Calculated properties

1. AlI2Cl (Cm): HSE06 calculated band gap 3.41 eV
2. hexagonal LuAgPb (P-62m), (10-10)-oriented surface, Pb-terminated, with Lu beneath: r²SCAN work function 4.27 eV
3. LaNi2GeAs (P4/nmm): r²SCAN interband ε2 (3 eV) 10, interband ε2 (5 eV) 8.3
4. monoclinic Y3Pd4Ga7 (C2/m), (20-1)-oriented surface: r²SCAN+rVV10 work function 4.22 eV